Computed values

| Crystal | Symmetry | System | Theory | Longest O bond length in the first coordination shell [Å] | Strain along the (001) plane normal [%] |
|---|---|---|---|---|---|
| RuInO4 | P21/c | +3% biaxial strain in the (001) plane | r²SCAN | 2.172 | -2.628 |